{"formula": "ZrRh4Zn2Sn", "sg": "P4/mmm, No. 123", "xc": "r2SCAN", "main component V_zz of the EFG tensor at Sn [×10²¹ V/m²]": -2.02, "electric field gradient asymmetry η at the tin nucleus": 0.00}
{"formula": "KDy2Cl7", "sg": "P21/c, No. 14", "xc": "r2SCAN and r2SCAN+rVV10", "static ε_r": 7.0}
{"formula": "Cu2GaAlSe4", "sg": "I-42m, No. 121", "xc": "r2SCAN", "conduction-band Fröhlich electron–phonon coupling constant": 0.181, "electron polaron binding energy [meV]": 6.1, "electron polaron effective mass [m_0]": 0.12, "Fröhlich polaron coupling constant for holes": 0.410, "binding energy E_pol of a hole polaron [meV]": 14, "polaron mass for holes [m_0]": 0.69}
{"formula": "ordered Ta2.5Nb0.5C2", "sg": "C2/m, No. 12", "xc": "r2SCAN", "DOS(E_F) (with SOC) [per eV per atom]": 0.24, "atomisation energy per atom including spin-orbit effects [eV atom⁻¹]": 8.06}